First-principles data

In3Ag3Te5Se [Cm] by optB88-vdW (remark: doubtful: it includes the strain energy of another functional's geometry) => ΔH_mix relative to AgInSe2 (R-3m) and AgInTe2 (R-3m) 5.260 meV atom⁻¹